HSE06 predicts that the (11-20) surface of ordered Mg0.5Hg0.5Se (space group P3m1) (MgHgSe2 termination above MgHgSe2, from the bulk band edges) has a surface ionization energy of 5.96 eV.

r2SCAN predicts that SnNi (space group P6/mmm) (remark: metallic, and in good metals electrons carry most of the heat) has a bulk over shear modulus of 2.44, a longitudinal sound speed of 4.73 km/s, a transverse sound speed of 2.43 km/s, a mean sound speed of 2.72 km/s, a Debye temperature of 315 K and a minimum lattice thermal conductivity of 0.81 W/(m K).

r2SCAN predicts that Ti4TaFe (space group C2/m) has a states at Fermi level with spin-orbit coupling of 0.91 per eV per atom and a cohesive energy with spin-orbit coupling of 5.13 eV/atom.

r2SCAN predicts that Sc3CuAg2 (space group P4/mmm) has a mean Bader charge (Sc) of 1.52 e, a mean Bader charge (Cu) of -1.57 e and a mean Bader charge (Ag) of -1.50 e.

r2SCAN+rVV10 predicts that a MoSi2(110) contact to monolayer PtS2 has a unrelaxed work of separation of 1.25 J/m², a spacing of 2.40 Å, a work function of the contact of 4.17 eV and a change of vacuum level on adding the sheet of 1.07 eV.

r2SCAN gives LaSeF (space group P-6m2) (at 300 K) a lattice thermal conductivity of 7.2 W/(m K), an isotopically pure lattice thermal conductivity of 7.4 W/(m K), a lattice thermal conductivity in 100 nm grains of 5.3 W/(m K), a lattice thermal diffusivity of 4.0 mm²/s, an isochoric heat capacity of 1.81 MJ/(m³ K) and a heat capacity weighted anharmonic linewidth percent of frequency of 1.2.

r2SCAN gives AlFe4Ge (space group P3m1) (spin polarisation off) a shear modulus of 125 GPa and a Young's modulus of 319 GPa.

r2SCAN predicts that 193Ir Mössbauer spectroscopy of IrZn2CaO6 (space group C2/c) has an isomer shift against Ir metal (Ir) of 0.64 mm/s.

r2SCAN gives a V_B^× center in Co20Mn3B6 (space group Fm-3m) (μ_B at the B-rich limit) a formation energy of 1.47 eV.

PBEsol predicts that AgH2OCl (space group Pmma) (ε_biax = +2% in the (001) plane) has a volume of 13.4 Å³/atom.

r2SCAN with spin–orbit coupling predicts that n-type conduction in HoLiO2 (space group P2_1/c) has a highest power factor over relaxation time (300 K) of 2.9 ×10¹⁰ W/(m K² s), a highest power factor over relaxation time (600 K) of 7.9 ×10¹⁰ W/(m K² s) and a highest power factor over relaxation time (900 K) of 14 ×10¹⁰ W/(m K² s).

r2SCAN+U predicts that VCoAsO6 (space group P-31c) has an electrons per atom (filled shells, Co 3d) of 7.1, a band centre from the valence band top (filled shells, Co 3d) of -2.25 eV, an electrons per atom (filled shells, V 3d) of 2.8, a band centre from the valence band top (filled shells, V 3d) of -3.74 eV, an electrons per atom (filled shells, As 4s) of 0.6 and a band centre from the valence band top (filled shells, As 4s) of -9.43 eV.

RPBE predicts that the (0001) surface of Ta2CAs (space group P63/mmc) has an adsorption energy of H by RPBE of -0.83 eV.

r2SCAN with HSE06 band edges predicts that interstitial O in Ba2WO3F4 (space group Cc) has an emission width at 300 K (electron capture at charge +1) of 0.87 eV.

r2SCAN+rVV10 predicts that a sheet of CaSb2F12 (space group P-1) (2 layers) has a calculated band gap of 6.05 eV.

r2SCAN with HSE06 band edges gives a P_i center in ZnNaP (space group P4/nmm) (Δμ at the growth limit of lowest defect ΔH_f) a formation energy with Fermi level in mid gap of 2.35 eV.

r2SCAN+rVV10 predicts that NpBiBr6 (space group C2/m) has a mean Bader charge (Bi) of 1.54 e, a mean Bader charge (Np) of 1.97 e and a mean Bader charge (Br) of -0.58 e.

HSE06 with spin–orbit coupling gives SnSrP (space group P4/nmm) a undoped Seebeck coefficient with scattering by density of states (300 K) of -5 μV/K.

r2SCAN+rVV10 with HSE06 band edges predicts that hexagonal NbN(10-10) deposited on KPrS2(10-14) (remark: this method failed a lab check: a barrier's change between two metals on one substrate; 4f levels left out) has an electron barrier of 1.69 eV and a hole barrier of 1.39 eV.

PBEsol predicts that Cd6S3SeTe2 (space group P3m1) has a lowest optical phonon at the zone centre (negative if imaginary) of 20.28 cm⁻¹, a mean lattice thermal conductivity at 300 K of 2.794 W/(m K), a lattice thermal conductivity across the c axis at 300 K of 3.117 W/(m K) and a mean lattice thermal conductivity at 300 K with a single isotope of each element of 2.836 W/(m K).

r2SCAN with spin–orbit coupling predicts that holes in chalcopyrite CdSnP2 (space group I-42d) (remark: The undoped crystal's own electrons and holes change the coefficient by 10 μV/K or more up to 10¹⁸ per cm³ at 900 K, and the second set's often at heavier doping and lower temperature too. Those values hang on the gap, and on giving electrons and holes the same relaxation time. r2SCAN usually makes a gap too narrow. HSE06 gives these bands a gap of 1.24 eV) has a highest power factor over relaxation time (with a coefficient of at least 100 microvolt per K, 300 K) of 12 ×10¹⁰ W/(m K² s).

r2SCAN gives PtMoTi2 (space group Fm-3m) an elastic constant (C11) of 385 GPa, an elastic constant (C12) of 119 GPa and an elastic constant (C44) of 77.1 GPa.

r2SCAN+rVV10 predicts that BaSiS3 (space group C2/c) (600 K) has a frequency below which heat is carried (50%) of 26 cm-1 and a frequency below which heat is carried (90%) of 53 cm-1.

r2SCAN gives MgZnTe2 (space group R3m) (+1.5% biaxial strain in the (0001) plane, other dimensions held) an energy relative to the unstrained cell of 4.116 meV/atom and a mean in-plane stress, positive in tension of 1.411 GPa.